Compound, Method, Remark, Electron barrier [eV], Hole barrier [eV]
Ni3Ge(100) (Pm-3m) on top of TiP2S6(110) (Fdd2), r2SCAN+rVV10 with HSE06 band edges, this method failed a lab check: a barrier's change between two metals on one substrate, 0.97, 1.36
FeRh(110) (Pm-3m) on top of BAs(110) (F-43m), r2SCAN+rVV10 with HSE06 band edges, this method failed a lab check: a barrier's change between two metals on one substrate, 1.24, 0.52
ScPt(111) (Pm-3m) on top of MoS2(0001) (P63/mmc), r2SCAN+rVV10 with HSE06 band edges, this method failed a lab check: a barrier's change between two metals on one substrate, 0.463, 0.983
"Pt2Si(100) (I4/mmm) on top of Ge(100) (Fd-3m), fit 3", r2SCAN+rVV10 with HSE06 band edges, this method failed a lab check: a barrier's change between two metals on one substrate, 0.735, -0.0639
VB(010) (Cmcm) on top of InSb(100) (F-43m), r2SCAN+rVV10 with HSE06 band edges, this method failed a lab check: a barrier's change between two metals on one substrate, -0.35, 0.44
V2B3(010) (Cmcm) on top of Ag2SiS3(001) (P21/c), r2SCAN+rVV10 with HSE06 band edges, this method failed a lab check: a barrier's change between two metals on one substrate, 1.24, 1.27
WSi2(110)–single-layer phosphorene interface, r2SCAN+rVV10 with HSE06 band edges, "this method failed a lab check: a barrier's change between two contacts, against spectra", 0.497, 1.02
CdSe(0001)/VN interface, r2SCAN with HSE06 band edges, this method failed a lab check: a barrier's change between two contacts on one III–V crystal; this method failed a lab check: a barrier's change between two nitrides or other such compounds on Si or Ge, -0.224, 1.64